DFT results

* monoclinic Zn38PtGeTe40 (Pm, No. 6): r2SCAN+rVV10 volume of the unit cell 2254 Å³, number of formula units Z 1, volume per atom 28.18 Å³
* BaI2 (Pmn21): r²SCAN volume of the unit cell 296.3 Å³, number of atoms in the cell 6
* tetragonal Sc3SnO (P4/mbm, No. 127): r²SCAN unit cell volume (Z = 2) 176.6 Å³
* Sc2WBiO8 (Cmmm): r2SCAN+rVV10 volume of the unit cell 298.1 Å³, number of formula units Z 2
* trigonal CsTa9Te16 (P-3m1, No. 164): r2SCAN+rVV10 unit-cell volume 792.0 Å³, number of formula units Z 1
* orthorhombic ScMnP (Pnma, No. 62): r²SCAN conventional cell volume 183.8 Å³, number of atoms in the cell 12, volume per atom 15.32 Å³
* cubic Cs2ScO6Cl (Fm-3m, No. 225): r²SCAN volume of the conventional unit cell 533.8 Å³, number of formula units Z 4
* B27 iron monoboride: r²SCAN cell volume V (8 atoms) 65.04 Å³, volume per atom 8.130 Å³
* tetragonal Cu2AuGa (I-4m2, No. 119): r²SCAN volume of the conventional unit cell (Z = 2) 110.5 Å³
* orthorhombic Tl2HgBr4 (Pbam, No. 55): r2SCAN+rVV10 volume of the conventional unit cell 460.3 Å³, number of formula units Z 2
* cubic Lu3TlC (Pm-3m, No. 221): PET-OMAD-S (machine-learned potential) unit cell volume (5 atoms) 105.4 Å³, volume per atom 21.08 Å³
* orthorhombic LaTiNSe2 (I212121, No. 24): MACE-MPA-0 (machine-learned potential) unit cell volume (20 atoms) 402.9 Å³, volume per atom 20.14 Å³